Calculated properties

According to r2SCAN+U, Sr2CoTcO6 in P-1 has a unit cell volume (Z = 1) of 122.0 Å³ and a volume per atom of 12.20 Å³.

According to r2SCAN+rVV10, Sn2TaF9 in P-3m1, #164 has a unit cell volume of 204.2 Å³, a number of atoms in the cell of 12 and a volume per atom of 17.02 Å³.

According to r2SCAN, RbCuZrTe3 in Cmcm has a unit cell volume of 749.5 Å³ and a number of formula units Z of 4.

At the PBE level, Sc2NiCu in Fm-3m shows a unit cell volume (16 atoms) of 265.3 Å³ and a volume per atom of 16.58 Å³.

According to r2SCAN, V5W3Pd4 in I4mm has a unit cell volume of 348.0 Å³ and a number of formula units Z of 2.

At the PBEsol level, Co3CuNi4 in P2/m shows a unit cell volume of 84.05 Å³ and a number of formula units Z of 1.

According to PBEsol, Mg3BeN2O in P4/mmm has a unit cell volume (Z = 1) of 71.70 Å³.

According to r2SCAN, Ca4Ga2Al in R-3m, #166 has a unit cell volume (hexagonal axes) of 584.8 Å³ and a number of formula units Z of 3.

According to r2SCAN, Ru3ZnSi2 in P4/mmm, #123 has a unit cell volume of 76.40 Å³ and a number of atoms in the cell of 6.

At the MACE-MPA-0 (machine-learned potential) level, 4H-Ge in P63/mmc shows a unit cell volume (8 atoms) of 188.0 Å³.

According to r2SCAN+D4, P4S10 in P-1, #2 has a unit cell volume of 710.4 Å³ and a number of atoms in the cell of 28.

At the PBE level, CsTlSnTe3 in Cmcm, #63 shows a unit cell volume (24 atoms) of 1091 Å³.